r2SCAN+rVV10 predicts that C11H15N3O4S [P-1, triclinic] has an electron effective mass of 8.60 mₑ.